Calculated properties

When Co2 Cs1 Fe1 O6 in I-42d is calculated with r²SCAN+U, the maximum on-site magnetic moment is 3.53 μ_B, the saturation magnetization is 0.00 T and the E(lowest non-FM order) − E(FM) is -657 meV per magnetic atom.

When Fe5 Li4 O24 P6 in P-1 is calculated with r²SCAN+U (remark: the magnetic order is undecided), the maximum on-site magnetic moment is 4.04 μ_B, the saturation magnetization is 0.10 T and the E(lowest non-FM order) − E(FM) is -13 meV per magnetic atom.